BaCdP (C2/m) | r²SCAN+rVV10 | unit cell volume (12 atoms): 349.6 Å³
Cu-In compound CuIn (C2/m) | DFT (PBEsol) | unit cell volume (8 atoms): 138.9 Å³ | volume per atom: 17.37 Å³
aluminum gallium niobium nitride Al2GaNb3N8 (Pm) | DFT (PBE) | unit cell volume: 195.6 Å³ | number of formula units Z: 1 | volume per atom: 13.97 Å³
LaInGeSe4 (P21) | r²SCAN+rVV10 | unit cell volume: 398.2 Å³ | number of atoms in the cell: 14
Cu3SSe2 (P4/nmm) | DFT-LDA | unit cell volume (Z = 2): 201.9 Å³
nickel thallium arsenide Ni5TlAs (P4/mmm) | DFT (r2SCAN) | unit cell volume (7 atoms): 91.75 Å³ | volume per atom: 13.11 Å³
Mg3ZnS3Te (Amm2) | DFT-LDA | unit cell volume (16 atoms): 380.5 Å³
Al2LaSi2 (P4/mmm) | DFT (PBEsol) | unit cell volume: 94.84 Å³ | number of atoms in the cell: 5
Sr-Ni-Zn compound SrNiZn2 (R-3m) | DFT (r2SCAN) | unit cell volume (hexagonal axes): 248.8 Å³ | number of atoms in the cell: 12
Zr-Ag-Ga compound Zr2AgGa (P4/mmm) | DFT (r2SCAN) | unit cell volume (4 atoms): 76.44 Å³
Ti-Pb compound Ti3Pb (Cmcm) | DFT (PBEsol) | unit cell volume: 286.6 Å³ | number of formula units Z: 4 | volume per atom: 17.91 Å³
thortveitite-type cadmium diarsenate | CHGNet 0.3.0 (machine-learned potential) | unit cell volume (22 atoms): 318.4 Å³
zirconium ruthenium antimonide Zr2Ru3Sb2 (R3m) | DFT (r2SCAN) | unit cell volume (hexagonal axes, 21 atoms): 385.8 Å³
copper molybdenum tungsten oxide Cu4Mo3WO14 (P1) | DFT (PBEsol) (remark: doubtful: the cell isn't fully relaxed) | unit cell volume: 268.0 Å³ | number of atoms in the cell: 22 | volume per atom: 12.18 Å³
HfNiGe (F-43m) | DFT (PBEsol) | unit cell volume: 193.4 Å³ | number of atoms in the cell: 12
titanium platinum selenide TiPt2Se6 (P-3m1) | GFN1-xTB (tight binding) | unit cell volume (Z = 1): 168.3 Å³